Computed values

CaZn2As2 (P-3m1)
functional: PET-MAD-S 1.6 (machine-learned potential)
volume of the conventional unit cell (Z = 1): 104.2 Å³

ordered Rb₀.₅K₀.₅MnAs (P4mm)
functional: r²SCAN
volume of the conventional unit cell (6 atoms): 155.6 Å³
volume per atom: 25.93 Å³

Dy₂O₂Sb (I4/mmm)
functional: r²SCAN
volume of the conventional unit cell (10 atoms): 194.7 Å³

C₄MoW₃ (P6̄m2)
functional: revTPSS
volume of the conventional unit cell: 83.01 Å³
number of formula units Z: 1

AgSiY₂ (Amm2)
functional: r²SCAN
volume of the conventional unit cell: 190.5 Å³
number of atoms in the cell: 8
volume per atom: 23.82 Å³

BiInTi₆ (Pm3̄)
functional: GGA-PBE
volume of the conventional unit cell (Z = 1): 147.7 Å³

CoIn₃ (P6₃/mmc)
functional: GGA-PBEsol
volume of the conventional unit cell: 184.0 Å³
number of formula units Z: 2

PaHI2 (P63/mmc)
functional: r²SCAN+rVV10
volume of the conventional unit cell: 218.5 Å³
number of formula units Z: 2

F₂LiN₂Sc (P2₁/c)
functional: GGA-PBE
volume of the conventional unit cell (Z = 2): 145.0 Å³

BaO₄Sm₂ (Pnma)
functional: HSE
volume of the conventional unit cell: 462.3 Å³
number of formula units Z: 4
volume per atom: 16.51 Å³

CoRhZr₂ (P4/mmm)
functional: GGA-PBEsol
volume of the conventional unit cell: 65.34 Å³
number of formula units Z: 1

CuLa₂LiSi₂ (Amm2)
functional: SevenNet-l3i5 (machine-learned potential)
volume of the conventional unit cell: 262.8 Å³
number of formula units Z: 2
volume per atom: 21.90 Å³

Ag₂I₃ (R3̄c)
functional: GFN1-xTB (tight binding)
volume of the conventional unit cell (hexagonal axes): 970.4 Å³
number of formula units Z: 6
volume per atom: 32.35 Å³

Ba2Cd3In (Cm)
functional: r²SCAN+rVV10
volume of the conventional unit cell (Z = 2): 377.3 Å³
volume per atom: 31.44 Å³

C15 TaV₂ (Fd3̄m)
functional: GGA-PBE
volume of the conventional unit cell (Z = 8): 363.7 Å³

Co3NiSi8 (I4/mmm)
functional: r²SCAN
volume of the conventional unit cell: 301.7 Å³
number of formula units Z: 2
volume per atom: 12.57 Å³

PbZr3O4F6 (Fm-3m)
functional: r²SCAN
volume of the conventional unit cell: 1312 Å³
number of formula units Z: 8

B33 NiZr
functional: rev-vdW-DF2
volume of the conventional unit cell: 131.9 Å³
number of atoms in the cell: 8
volume per atom: 16.49 Å³

AuCu₂Zn₂ (I4/mmm)
functional: r²SCAN
volume of the conventional unit cell (10 atoms): 135.2 Å³
volume per atom: 13.52 Å³

CoPd₃ (R3̄m)
functional: LDA
volume of the conventional unit cell (hexagonal axes): 159.7 Å³
number of atoms in the cell: 12

NbW2Re4 (I4mm)
functional: SCAN+rVV10
volume of the conventional unit cell: 213.1 Å³
number of formula units Z: 2

RbK2VO4 (P-1)
functional: PBE+U
volume of the conventional unit cell (Z = 2): 314.4 Å³

CrPt (Pmma)
functional: GGA-PBEsol
remark: not the ground state; doubtful
volume of the conventional unit cell: 52.11 Å³
number of formula units Z: 2

Al₃CsGeIr₄ (P4/nmm)
functional: r²SCAN+rVV10
volume of the conventional unit cell: 647.3 Å³
number of formula units Z: 4

wurtzite indium antimonide (P6₃mc)
functional: GGA-PBEsol
volume of the conventional unit cell: 140.6 Å³
number of formula units Z: 2

MgO₅Ta₂ (Cmc2₁)
functional: r²SCAN
volume of the conventional unit cell (64 atoms): 718.7 Å³

CCdCo₂Rh (P4/mmm)
functional: GGA-PBEsol
volume of the conventional unit cell: 58.53 Å³
number of formula units Z: 1

Cl₂Cs₂I₂Sn (I4/mmm)
functional: LDA
volume of the conventional unit cell (Z = 2): 542.2 Å³
volume per atom: 38.73 Å³

Ir4Zn3Si (I4/mmm)
functional: vdW-DF-cx
volume of the conventional unit cell (Z = 2): 212.4 Å³
volume per atom: 13.27 Å³

BiO₂SrU (I4mm)
functional: r²SCAN
volume of the conventional unit cell: 220.3 Å³
number of formula units Z: 2

As₅Cd₆K₄ (I4/mmm)
functional: r²SCAN
volume of the conventional unit cell (Z = 2): 820.8 Å³

L10 FePd (P4/mmm)
functional: GGA-PBE
volume of the conventional unit cell (Z = 1): 27.66 Å³